First-principles data

- La2YRh4Ga3 (space group P-4m2): r2SCAN occupation n_5d per La atom 1.9, lanthanum 5d band centre (filled states only, Fermi level at zero) -2.54 eV, occupation n_4f per La atom 0.2, lanthanum 4f band centre (filled states only, Fermi level at zero) -1.83 eV, occupation n_4d per Y atom 2.0, yttrium 4d band centre (filled states only, Fermi level at zero) -2.50 eV
- In3Se4 (space group P-43m), point defect P(Se), 1 in 16: HSE06 D(E) averaged from about 0.4 eV below to about 0.4 eV above EF 0.245 states/eV per atom
- La5MgCo2 (space group Immm): r2SCAN EFG Vzz (Mg) 0.80 ×10²¹ V/m², EFG asymmetry (Mg) 0.85, magnitude of the Mg quadrupole coupling constant 3.83 MHz, frequency of the uppermost Mg NQR line 1.04 MHz, EFG Vzz (Co) 1.93 ×10²¹ V/m², EFG asymmetry (Co) 0.02
- LiCeBe2H8 (space group P-3): r2SCAN shifted to the HSE06 gap refractive index for 589 nm light polarised normal to the c axis 1.88, RI at 589 nm (along c) 1.86
- CsAuCaTe2 (space group Cmme): r2SCAN CBM effective mass 0.62 mₑ
- BaVSbO6 (space group P312): PBEsol average volume per atom 14.8 Å3/atom
- CoAl2 (space group Cmcm): BEEF-vdW average volume per atom 13.0 Å3/atom
- SmOs2 (space group P6_3/mmc), (10-10) surface plane, outermost layer Sm2Os, subsurface 2 Os: r2SCAN γ_surf 2.00 J m⁻²
- PdPt2As2 (space group R-3m): LDA D(E) averaged from about 0.2 eV below to about 0.2 eV above EF 0.414 states/eV per atom
- CaSnS2 (space group P4/mmm), -3% biaxial strain in the (001) plane: r2SCAN+rVV10 strain energy per atom 23.80 meV/atom, ⟨σ∥⟩ (tension positive) -5.837 GPa
- Sc5Al2As (space group I4/mcm): r2SCAN single-crystal elastic constant C11 148 GPa, single-crystal elastic constant C12 22.6 GPa, single-crystal elastic constant C13 56.8 GPa, single-crystal elastic constant C33 98.2 GPa, single-crystal elastic constant C44 61.8 GPa, single-crystal elastic constant C66 46.3 GPa
- C3H7NO2 (space group P-1): HSE06+D3 theoretical band-gap energy 7.40 eV
- ZrAl2Si (space group I-4m2), (110) surface: r2SCAN γ_surf 1.47 J m⁻²
- PuSe2IBr (space group P-1): HSE06 theoretical band-gap energy 0.91 eV
- AuZnAl (space group Fddd): r2SCAN crystal density 8.83 g cm⁻³, energy relative to competing phases 33 meV/atom, energy of cohesion 3.14 eV atom⁻¹, electronic DOS g(EF) 0.31 per eV per atom
- BaCa2Se3 (space group P-3m1): r2SCAN+rVV10 r.m.s. amplitude of thermal vibration of Ba along the c-axis at T = 298 K 0.099 Å, rms displacement of Ba perpendicular to c at 298 K 0.094 Å, r.m.s. amplitude of thermal vibration of Ca along the c-axis at T = 298 K 0.097 Å, rms displacement of Ca perpendicular to c at 298 K 0.099 Å, r.m.s. amplitude of thermal vibration of Se along the c-axis at T = 298 K 0.094 Å, rms displacement of Se perpendicular to c at 298 K 0.095 Å
- Fe5MnSi2 (space group P-4m2): PBEsol theoretical band-gap energy 0.00 eV
- MgPd2Ag (space group P4/mmm): r2SCAN lightness (L*) 81, CIE a* -1, CIELAB yellow-blue coordinate b* 3, C* value in CIELAB color space 3
- Li2MnNpO6 (space group R3): r2SCAN CBM effective mass 1.90 mₑ
- Cu2HfI6 (space group P2_1/c), point defect Va(I): the study of a defect in HSE06 (with r2SCAN+rVV10's lattice and size correction) HSE06 donor ionization energy 0.40 eV, ionisation energy of the defect's deepest level with respect to the nearer band edge (HSE06) 0.40 eV
- Cu3NbSe2S2 (space group Cmm2): r2SCAN largest ωLO among the polar modes 432 cm^-1
- ulexite (NaCaB5O6(OH)6·5H2O): r2SCAN+rVV10 shifted to the HSE06 gap refractive index at 589 nm at 37° to the c axis 1.51, principal refractive index at 589 nm (21° from a) 1.52, index of refraction at 589 nm along a principal axis tilted 42° from b 1.54
- zinc-blende Sn0.5Ge0.5: r2SCAN E_form 0.03 eV atom⁻¹
- Ba3MoN4 (space group Pbca): r2SCAN electron DOS effective mass 1.6 mₑ, conduction-band effective DOS at 300 K 5e+19 per cm³, energy separation to the next conduction band 0.00 eV, effective mass (holes) 9.9 mₑ, DOS effective mass m*_DOS (holes) 8.8 mₑ, valence-band effective DOS at 300 K 6.5e+20 per cm³
- MnIrTe (space group F-43m): PBEsol crystal density 10.98 g cm⁻³, mean nearest-neighbour (NN) spacing 2.640 Å, unit-cell parameter a 6.097 Å, mean bond length between the Ir site and its 8 nearest neighbours 2.640 Å
- C14H15ClO2 (space group P2_1): r2SCAN+rVV10 E_above_hull 166 meV/atom, energy of cohesion 4.87 eV atom⁻¹, crystal density 1.43 g cm⁻³
- ZnSc6N4 (space group I4/mmm): r2SCAN E_form -1.65 eV atom⁻¹
- TiSiO4 (space group F-43m), point defect Co(Ti): r2SCAN with HSE06 band edges ZPL (h⁺ capture at q = -1) 3.01 eV, structural relaxation energy after a defect of charge -1 captures a hole 0.79 eV, mean phonon energy of the q → q + 1 hole-capture transition with q = -1 106 meV, crossing-point barrier for nonradiative multiphonon hole capture by the center in charge state -1 1.55 eV, emission peak energy for radiative hole capture in charge state -1 2.22 eV, PL band width W(300 K) for hole capture by the -1 state 0.70 eV
- W2Al5 (space group P4/mbm): r2SCAN E_form -0.09 eV atom⁻¹
- CaScPd2 (space group P4/mmm): r2SCAN, at 300 K with vibrations r2SCAN volume at 300 K including vibrational effects 20.03 Å3/atom
- YMnFeB2 (space group I-4m2): r2SCAN imaginary part of the interband dielectric function at 3 eV 12, imaginary part of the interband dielectric function at 5 eV 7.4
- Ni3Si on Si(111), with segregated In: r2SCAN interfacial energy γ 0.61 J m⁻²